Computed values

## monoclinic Mg2ZrTiN4 (#10)
DD-RSH-CAM results
calculated band gap: 1.83 eV

## tetragonal CsYTe4 (#125)
HSE06 results
calculated band gap: 0.70 eV

## NbOsSb (F-43m)
HSE06 results
calculated band gap: 0.93 eV

## orthorhombic NaAgO2 (#47)
evGW@r2SCAN results
calculated band gap: 2.71 eV